Computed values

crystal & space group & functional & result \\
\hline
Rb3BiCl6 & P21/c & r²SCAN+rVV10 & volume of the conventional unit cell (Z = 2) 675.6 Å³ \\
hexagonal Mg2MoN2Cl & P-6m2, No. 187 & revPBE & volume of the conventional unit cell 82.35 Å³; number of atoms in the cell 6 \\
cubic Li3OI & Pm-3m, No. 221 & r²SCAN+rVV10 & volume of the conventional unit cell 69.65 Å³; number of formula units Z 1; volume per atom 13.93 Å³ \\
monoclinic Na2In2TeSe3 & C2, No. 5 & hybrid DFT (HSE06) & volume of the conventional unit cell (16 atoms) 519.8 Å³ \\